| Compound | Symmetry | System | Method | Remark | Result |
|---|---|---|---|---|---|
| La$_{2}$NiZn$_{7}$ | P$\bar{4}$m2 | - | DFT (r2SCAN) | - | permittivity at 633 nm (ε1) -7.1; permittivity at 633 nm (ε2) 15 |
| Hf2VC | P63/mmc | - | PET-OMat-S (machine-learned potential) | - | bulk modulus 115 GPa |
| I4/mmm Pt2Si(100) on Fdd2 Sr3P4(110) | - | - | r²SCAN+rVV10 | this method failed a lab check: work of separation | work of separation 1.69 J/m² |
| La$_{2}$Ru$_{2}$Zn | C2/c | - | DFT (r2SCAN) | - | field gradient Vzz (La) 18.6 ×10²¹ V/m²; field gradient's asymmetry (La) 0.07; quadrupole coupling size (La) 92.5 MHz; highest NQR line (La) 19.8 MHz; field gradient Vzz (Ru) -12.9 ×10²¹ V/m²; field gradient's asymmetry (Ru) 0.87 |
| FeInMn$_{2}$ | P4/mmm | - | HISS | doubtful: this method may have relaxed the cell to another structure than the given one; without LO-TO splitting | highest zone-center phonon frequency 217 cm-1 |
| Sc2Fe3Si | P63/mmc | (10-10) surface, 4.2 Å film | DFT (r2SCAN) | - | density of states within about 0.2 eV of the Fermi level 0.684 states/eV per atom; spin polarisation near the Fermi level -27.19 %; largest spin moment on one atom 2.716 μB |
| AlCdCuS$_{3}$ | Cm | - | optB88-vdW+U | - | volume 20.9 Å³/atom |
| beta-Ge3N4 | P63/m | - | r²SCAN+rVV10 | - | largest acousto-optic figure of merit for longitudinal sound 3.76 10⁻¹⁵ s³/kg; largest Brillouin figure n⁷p²/ρv 62.0 10⁻⁹ m² s/kg; change of the mean refractive index with pressure -4.10 10⁻³ per GPa; largest stress-optic coefficient 7.43 per TPa |